Simulation summary

Q: What does DFT-r2SCAN give for cubic intermetallic Ti2Ni (Fd-3m, cubic) (remark: the magnetic order is undecided)?
A: The total magnetic moment per atom is 0.1 Bohr magnetons per atom.

Q: What does DFT-r2SCAN give for rhombohedral Mn2Pd4SnSb (manganese palladium tin antimonide) (R-3m, rhombohedral)?
A: The total magnetic moment per atom is 1.1 Bohr magnetons per atom.

Q: What does DFT-r2SCAN give for orthorhombic BaCaGa4O8 (barium calcium gallium oxide) (Imm2, orthorhombic)?
A: The total magnetic moment per atom is 0.0 Bohr magnetons per atom.

Task: estimate the DFT-r2SCAN result for cubic intermetallic HfZrCoCu (F-43m, cubic).
Answer: total magnetic moment per atom 0.1 Bohr magnetons per atom

Q: What does DFT-r2SCAN give for monoclinic Cr2AlGe3 (chromium aluminum germanide) (C2, monoclinic)?
A: The total magnetic moment per atom is 0.0 Bohr magnetons per atom.

Q: What does DFT-r2SCAN give for ThRu2 (Fd-3m)?
A: The total magnetic moment per atom is 0.0 Bohr magnetons per atom.

Task: estimate the DFT-PBEsol result for monoclinic Mn3AsCl2Br (Pm, monoclinic) (-0.5% (010) biaxial strain).
Answer: total magnetic moment per atom 2.1 Bohr magnetons per atom

Q: What does r2SCAN+U+rVV10 give for monoclinic thallium iron trichloride (C2/c, monoclinic)?
A: The total magnetic moment per atom is 0.0 Bohr magnetons per atom.

Task: estimate the DFT-r2SCAN result for tetragonal intermetallic NbNi14Sn (P4/mmm, tetragonal).
Answer: total magnetic moment per atom 0.4 Bohr magnetons per atom

Q: What does OFR2 give for tetragonal Th3Si2 (thorium silicide) (P4/mbm, tetragonal)?
A: The total magnetic moment per atom is 0.0 Bohr magnetons per atom.

Task: estimate the DFT-r2SCAN result for tetragonal intermetallic La4Co3In16 (P4/mmm, tetragonal).
Answer: total magnetic moment per atom 0.0 Bohr magnetons per atom

Task: estimate the BLYP result for Ta2CrTiMn2 (C2/m).
Answer: total magnetic moment per atom 0.2 Bohr magnetons per atom

Q: What does DFT-r2SCAN give for orthorhombic rhodium(III) oxide (Immm, orthorhombic)?
A: The total magnetic moment per atom is 0.0 Bohr magnetons per atom.

Q: What does DFT-HSE06 give for hexagonal manganese triiodide (P63/mcm, hexagonal)?
A: The total magnetic moment per atom is 1.0 Bohr magnetons per atom.

Q: What does DFT-r2SCAN give for tetragonal intermetallic TiAu2 (I4/mmm, tetragonal)?
A: The total magnetic moment per atom is 0.2 Bohr magnetons per atom.

Task: estimate the DFT-r2SCAN result for AgMnPaS4 (Imma).
Answer: total magnetic moment per atom 0.0 Bohr magnetons per atom